Formula; Space group; Method; Average volume per atom [Å3/atom]
Ti8BaS16; P-3m1, no. 164; r²SCAN+rVV10; 21.6